Calculated properties

Q: What does DFT-r2SCAN give for TaAgS2 [R3m]?
A: The computed band gap is 0.0 eV.